PtCuAl2 (Fm-3m) | r²SCAN | cell volume V: 218.9 Å³ | number of atoms in the cell: 16